1. CsS<sub>3</sub>Cl (R3m): DFT-PBEsol conventional cell volume (hexagonal axes, 15 atoms) 588.9 Å³
2. NiPt<sub>2</sub>Fe (C2/m): DFT-HSE06 conventional cell volume 110.9 Å³, number of atoms in the cell 8
3. SiSn (P6<sub>3</sub>/mmc): PET-OMat-S (machine-learned potential) conventional cell volume (4 atoms) 93.36 Å³
4. Ta<sub>5</sub>Ti<sub>2</sub> (I4/mmm): EAM (force field) conventional cell volume 251.8 Å³, number of atoms in the cell 14, volume per atom 17.98 Å³
5. V3Ta2TiC6 (P4mm): OFR2 conventional cell volume 119.4 Å³, number of atoms in the cell 12, volume per atom 9.946 Å³
6. Sr2Be3Sc2B2O11 (I-4m2): DFT-r2SCAN conventional cell volume 824.8 Å³, number of atoms in the cell 80
7. LiHF2 (R-3m): DFT-r2SCAN conventional cell volume (hexagonal axes) 98.03 Å³, number of atoms in the cell 12, volume per atom 8.169 Å³
8. MoWC<sub>2</sub> (P-3m1): MACE-MPA-0 (machine-learned potential) conventional cell volume (4 atoms) 41.54 Å³
9. AlW<sub>2</sub>ZrC<sub>2</sub> (P6<sub>3</sub>/mmc): SevenNet-l3i5 (machine-learned potential) conventional cell volume 160.6 Å³, number of formula units Z 2
10. SnCdCu<sub>2</sub>O<sub>4</sub> (P-31m): DFT-PBEsol conventional cell volume 330.8 Å³, number of formula units Z 3, volume per atom 13.78 Å³
11. Li2NiSi3 (P63/mmc): DFT-r2SCAN conventional cell volume (Z = 2) 158.6 Å³, volume per atom 13.22 Å³
12. BeRb<sub>2</sub>O<sub>2</sub> (I4/mmm): DFT (LDA) conventional cell volume (10 atoms) 193.3 Å³, volume per atom 19.33 Å³
13. GaAlPt<sub>4</sub>Sc<sub>6</sub> (C2/m): DFT-r2SCAN conventional cell volume (24 atoms) 451.3 Å³
14. Ti8Si2C3N (Cm): DFT-HSE06 conventional cell volume (28 atoms) 345.5 Å³, volume per atom 12.34 Å³
15. Al<sub>3</sub>Ga<sub>3</sub>N<sub>4</sub>As<sub>2</sub> (P3m1): DFT-PBEsol conventional cell volume 171.2 Å³, number of formula units Z 1, volume per atom 14.26 Å³
16. SrY2O4 (Fd-3m): MACE-MPA-0 (machine-learned potential) conventional cell volume 957.4 Å³, number of formula units Z 8
17. Cd<sub>2</sub>AgPt<sub>3</sub> (P4/mmm): DFT-PBEsol conventional cell volume (Z = 1) 98.16 Å³
18. Lu2TeO6 (P312): DFT-HSE06 conventional cell volume (9 atoms) 118.4 Å³, volume per atom 13.16 Å³
19. Mg<sub>3</sub>SiO<sub>5</sub> (R3m): rigid-ion Morse (force field) conventional cell volume (hexagonal axes, Z = 9) 941.1 Å³
20. BiLi<sub>7</sub>O<sub>6</sub> (R3): MACE-MPA-0 (machine-learned potential) conventional cell volume (hexagonal axes, 42 atoms) 433.1 Å³
21. ZrS2 (Fm-3m): PET-OMAD-S (machine-learned potential) conventional cell volume 235.3 Å³, number of atoms in the cell 12
22. PbSn<sub>3</sub>SeS<sub>3</sub> (P4/mmm): r²SCAN+SOC conventional cell volume 204.6 Å³, number of formula units Z 1
23. Sn<sub>2</sub>Ni<sub>2</sub>ScLa (P-3m1): HISS+SOC conventional cell volume (6 atoms) 124.4 Å³
24. GaAl3AsSb3 (P3m1): SCAN+rVV10 conventional cell volume 220.7 Å³, number of formula units Z 1
25. Mn<sub>2</sub>PrGeSi (I4mm): SevenNet-0 (machine-learned potential) conventional cell volume (10 atoms) 173.1 Å³
26. MgIrO4 (P21/c): DFT-r2SCAN conventional cell volume (12 atoms) 129.8 Å³
27. MgTcCl6 (C2/m): r²SCAN+rVV10 conventional cell volume 371.4 Å³, number of atoms in the cell 16
28. CsLiCdS2 (P3m1): DFT-r2SCAN conventional cell volume (Z = 1) 131.2 Å³
29. PtTi<sub>3</sub> (Pm-3n): r²SCAN+rVV10 conventional cell volume 126.4 Å³, number of formula units Z 2
30. rubidium azide (P4/mmm): DFT-r2SCAN conventional cell volume (Z = 1) 77.92 Å³, volume per atom 19.48 Å³
31. Au<sub>2</sub>EuGe<sub>2</sub> (I4/mmm): DFT-r2SCAN conventional cell volume 208.3 Å³, number of formula units Z 2
32. Cd2Ge2BiAs3 (C2): PET-MAD-S 1.6 (machine-learned potential) conventional cell volume (Z = 2) 436.6 Å³